DFT results

WC predicts that CsErS2 (R-3m) (remark: other calculations of this phase find no net moment) has a total spin moment of 3.0 μB/formula unit.

r²SCAN+U gives Fe7Si2O12 (No. 15) a total spin moment of 20.00 μB/formula unit.

r²SCAN predicts that the terbium iron silicide TbFeSi2 (No. 11) (remark: 4f moments left out) has a total spin moment of 0.00 μB/formula unit.

PBEsol predicts that MnFeCo3Ni3 (C2/m) (remark: another spin order may be lower) has a total spin moment of 10.95 μB/formula unit.

AM05 predicts that Al3VO6 (R-3) (remark: other calculations of this phase find no net moment) has a total spin moment of 2.0 μB/formula unit.

r²SCAN+rVV10 gives the thallium lanthanum neptunium selenide Tl3La2NpSe6 (No. 12) a total spin moment of 0.00 μB/formula unit.

r²SCAN+rVV10 predicts that the sodium silver chromium oxide NaAgCrO4 (No. 62) has a total spin moment of 0.00 μB/formula unit.

AM05 gives the thallium chromium fluoride Tl2CrF6 (No. 164) (remark: other calculations of this phase find no net moment) a total spin moment of 2.00 μB/formula unit.

r²SCAN predicts that the iron iridium silicide Fe6IrSi (No. 123) has a total spin moment of 16.70 μB/formula unit.

PBEsol gives the rubidium protactinium selenide RbPaSe3 (No. 166) a total spin moment of 0.00 μB/formula unit.

r²SCAN gives the titanium aluminum germanide TiAlGe (No. 63) a total spin moment of 0.00 μB/formula unit.

r²SCAN+rVV10 gives CdNO3Br (No. 7) a total spin moment of 0.00 μB/formula unit.

r²SCAN gives the lutetium uranium nitride LuU2N3 (No. 139) (remark: the magnetic order is undecided) a total spin moment of 0.00 μB/formula unit.

r²SCAN gives natisite-type TiLi2GeO5 a total spin moment of 0.00 μB/formula unit.

PBEsol gives Sc4Se3S2 (C2/m) a total spin moment of 0.00 μB/formula unit.

r²SCAN predicts that lammerite (Cu3As2O8) has a total spin moment of 0.00 μB/formula unit.

r²SCAN gives the strontium nickel niobium oxide Sr2NiNbO6 (No. 87) (remark: the magnetic order is undecided) a total spin moment of 0.00 μB/formula unit.

r²SCAN predicts that the niobium chromium carbide Nb2Cr2C3 (No. 166) has a total spin moment of 0.00 μB/formula unit.

r²SCAN predicts that the yttrium iron silicide YFe5Si3 (No. 123) has a total spin moment of 12.13 μB/formula unit.

r²SCAN predicts that the silver aluminum oxide Ag3Al7O12 (No. 162) has a total spin moment of 0.00 μB/formula unit.

r²SCAN+rVV10 gives the tin arsenide SnAs3 (No. 166) a total spin moment of 0.00 μB/formula unit.

r²SCAN gives the La-Eu-Pd compound LaEuPd2 (No. 38) a total spin moment of 7.2 μB/formula unit.

r²SCAN+rVV10 predicts that the rubidium aluminum hafnium nitride RbAl2Hf2N5 (No. 164) has a total spin moment of 0.00 μB/formula unit.

revPBE+D3 gives EuMg2Sb2 (P-3m1) a total spin moment of 7.0 μB/formula unit.